{"formula": "tetragonal CeC2", "sg": "I4/mmm, tetragonal", "xc": "r2SCAN+rVV10", "unit-cell volume [Å³]": 91.38, "number of atoms in the cell": 6}
{"formula": "TlInSe2", "sg": "I4/mcm", "xc": "HSE06+D3", "conventional cell volume [Å³]": 425.0, "number of formula units Z": 4}